DFT results

Task: estimate the r2SCAN+rVV10 result for C5H4CdN10 (P-1).
Answer: E_hull 318 meV atom⁻¹, cohesive energy per atom 4.68 eV atom⁻¹ and theoretical density 2.37 g/cm³

Q: What does r²SCAN give for cesium potassium lithium hydride (CsKLiH3) (P2_1/m)?
A: The nearest-neighbour Li–H distance is 1.82 Å, the nearest-neighbour K–H distance is 2.71 Å and the nearest-neighbour Cs–H distance is 3.03 Å.

Q: What does r²SCAN give for calcium iron oxide (Ca3Fe2O6) (R-3c)?
A: The cell volume per atom is 11.3 Å3/atom.

Q: What does r²SCAN give for CaLa3Ge2 (Pmc21)?
A: The mean Bader effective charge Q_B of Ca is 1.29 e, the mean Bader effective charge Q_B of La is 0.95 e and the mean Bader effective charge Q_B of Ge is -2.08 e.

Task: estimate the r2SCAN+rVV10 result for PdSe4S2Br2 (P-1).
Answer: electric field gradient V_zz at S -27.1 ×10²¹ V/m², EFG asymmetry (S) 0.43, magnitude of e²qQ/h at the S site 45.4 MHz, frequency of the uppermost S NQR line 23.4 MHz, electric field gradient V_zz at Br 37.9 ×10²¹ V/m² and EFG asymmetry (Br) 0.06

Q: What does OFR2 give for a substitutional P impurity at the N site (site 4 of 6) in scandium gallium aluminum nitride (ScGa2Al3N6) (P3m1) (substitution level 1/18) (remark: doubtful: it includes the strain energy of another functional's geometry)?
A: The substitution energy is 2.82 eV.

Q: What does HSE give for thallium silver molybdenum bromide (TlAg2MoBr8) (P-1)?
A: The computed direct gap E_g^dir is 1.45 eV.

Task: estimate the r2SCAN+D4 result for a (1 0 0)-oriented LaAsS surface (Pnma).
Answer: surface ionization energy 5.24 eV

Q: What does r²SCAN give for Ca12CoMn3Zr16O48 (P1)?
A: The computed bandgap is 1.83 eV.

Q: What does r2SCAN+rVV10 with HSE06 band edges give for a substitutional Ge impurity at the As site in arsenic(III) selenide (As2Se3) (C2/m) (on the 4i (0.3, 0, 0.86) site)?
A: The N_unpaired (q = +1) is 0.00, the N_unpaired (q = 0) is 1 and the N_unpaired (q = -1) is 0.00.

Task: estimate the r²SCAN result for V6MnFe intermetallic (I4/mmm).
Answer: volume dependence of the magnetic moment, ∂ln m/∂ln V 5.02 and bulk modulus −V(∂P/∂V) 119 GPa

Task: estimate the r²SCAN result for a substitutional Si impurity at the O site in cubic inverse perovskite Ca3GeO (substitution level 1/8) (remark: doubtful: the moment doesn't fit the electron count, so bands are partly filled on this k-mesh).
Answer: computed energy separation between the highest filled and lowest empty states 0.000 eV